With DFT-r2SCAN, we obtain for Sc3Zr3MnBi2 (P-62m) an energy above hull of 43 meV/atom, a cohesive energy of 4.51 eV/atom, a states at Fermi level of 0.94 per eV per atom, an unenhanced Sommerfeld coefficient of 19.98 mJ/(mol K²), a density of 6.93 g/cm³ and a formation energy with spin-orbit coupling of -0.388 eV/atom.
With DFT-r2SCAN, we obtain for BaZrWO6 (P-31c) an isochoric heat capacity (50 K) of 43.2 J/(mol K), an isochoric heat capacity (100 K) of 82.8 J/(mol K), an isochoric heat capacity (200 K) of 138.6 J/(mol K), an isochoric heat capacity (298 K) of 171.9 J/(mol K), an isochoric heat capacity (600 K) of 207.9 J/(mol K) and an isochoric heat capacity (1000 K) of 217.8 J/(mol K).
Calculations on NiAuIn2 (P-3m1) with DFT-r2SCAN yield an energy above hull of 31 meV/atom, a cohesive energy of 3.44 eV/atom, a states at Fermi level of 0.40 per eV per atom, an unenhanced Sommerfeld coefficient of 3.76 mJ/(mol K²), a density of 10.24 g/cm³ and a formation energy with spin-orbit coupling of -0.231 eV/atom.
Calculations on Na5Pr4Ge4O16F (I-4) with r2SCAN, quasi-harmonic to first order, at constant pressure, with the electrons' part, if any yield a heat capacity at constant pressure at 300 K by r2SCAN of 612 J/(mol K).
Calculations on rhombohedral strontium nickel oxide (Sr6Ni5O15) (R32) with r2SCAN+U yield a volume at 300 K of 12.57 Å³/atom, a density at 300 K of 5.38 g/cm³, a static bulk modulus of 115 GPa, a bulk modulus at 0 K of 112 GPa, a bulk modulus at 300 K of 109 GPa and a heat capacity at constant pressure at 300 K of 517 J/(mol K).
Calculations on monoclinic cobalt iron selenide (CoFeSe4) (P21/c) with DFT-r2SCAN yield an energy above hull of 44 meV/atom, a cohesive energy of 3.53 eV/atom, a states at Fermi level of 0.28 per eV per atom, an unenhanced Sommerfeld coefficient of 4.02 mJ/(mol K²) and a density of 7.21 g/cm³.
With PBEsol+DMFT, we obtain for Nb2VS3 (R32) an electronic heat capacity coefficient γ of 17.586 mJ/(mol K²).
With PET-MAD, by thermodynamic integration, we obtain for tetragonal hafnium silicide (Hf5Si4) (P41212) a melting point by a universal potential of 2749 K, a heat of fusion by a universal potential of 387.0 kJ/mol and a change of volume on melting by a universal potential of 6.4 %. Measurements on Hf5Si4 (P41212) find a melting point of 2320 °C.
Calculations on SrRhGa3 (I4mm) with DFT-r2SCAN yield an energy above hull of 63 meV/atom, a cohesive energy of 3.74 eV/atom, a states at Fermi level of 0.53 per eV per atom, an unenhanced Sommerfeld coefficient of 6.25 mJ/(mol K²) and a density of 6.58 g/cm³.
With DFT-r2SCAN, we obtain for orthorhombic barium copper oxide (Ba2Cu2O5) (Pna21) a vibrational entropy (50 K) of 27.0 J/(mol K), a vibrational entropy (100 K) of 74.7 J/(mol K), a vibrational entropy (200 K) of 159.3 J/(mol K), a vibrational entropy (298 K) of 225.9 J/(mol K), a vibrational entropy (600 K) of 364.5 J/(mol K) and a vibrational entropy (1000 K) of 474.3 J/(mol K).
With PBEsol+DMFT, we obtain for cubic Ta-Ni-Cu-Al compound TaNiCuAl (F-43m) (keeping the TaIrCuAl lattice) an electronic heat capacity coefficient γ of 4.892 mJ/(mol K²).
Calculations on CuAl2-type Ta2Ni with r2SCAN+DMFT at 600 K with a fixed double counting yield a magnetic ions' share of the states at the poorer edge of the gap by DMFT, taken as 0 if there is no gap or a wide band sets it of 0.00 % and an electronic heat capacity coefficient by DMFT of 7.11 mJ/(mol K²).